ordered CdI<sub>0.25</sub>Br<sub>1.75</sub> [Pm, No. 6] by rVV10 (remark: doubtful: it relaxed to a cell whose proportions differ from the given one's by over 8%) -> incompressibility 22 GPa